Computed values

## galena (PbS) in Fm-3m, self-trapped electron
r2SCAN+rVV10 results
remark: no self-trapped carrier was found
self-trapping energy: 0.00 eV

## K₃V₃O₈ in P3̄m1
r²SCAN results
shear modulus G: 37 GPa
Young modulus: 92 GPa

## Tl₄InBr₃I₂ in C2/m
GGA-PBEsol results
lowest zone-centre optic mode frequency (negative when imaginary): 19.32 cm-1
orientationally averaged electronic relative permittivity εr,∞: 6.046
direction-averaged n(0): 2.459

## Ag5Cu3 in P2/m, +1.6% biaxial strain in the (001) plane, other dimensions held
LDA results
theoretical bandgap energy: 0.00 eV

## RbRhTe₂ in R3̄m
r²SCAN results
lowest zone-centre optic mode frequency (negative when imaginary): 63.34 cm-1

## gallium antimonate in Pnc2
GGA-PBEsol results
bulk modulus K: 198 GPa

## MoPd in Pmma
r²SCAN results
elastic stiffness C44: 64.4 GPa
elastic stiffness C55: 103 GPa
elastic stiffness C66: 74.0 GPa

## BaReO₄F in C2/m
r²SCAN results
⟨q_Bader⟩(Ba): 1.73 e
⟨q_Bader⟩(Re): 2.97 e
⟨q_Bader⟩(O): -0.97 e
⟨q_Bader⟩(F): -0.83 e

## Zr₄PdPt in Cmmm
r²SCAN results
formation enthalpy: -0.64 eV atom⁻¹

## Mg2InRuO6 in R3
r²SCAN results
E_hull (compound itself excluded from the hull): 28 meV atom⁻¹

## SnN₂F₄ in P1̄
r2SCAN+rVV10 results
me* (DOS): 1.9 m0
conduction-band effective DOS at 300 K: 6.6e+19 cm^-3
E_CB2 − E_CB1: 3.51 eV
effective mass of holes: 6.2 m0
mh* (DOS): 9.9 m0
effective valence band density of states (300 K): 7.8e+20 cm^-3

## AgCd2GaSe2S2 in Cm
r2SCAN+rVV10 results
formation enthalpy: -0.59 eV atom⁻¹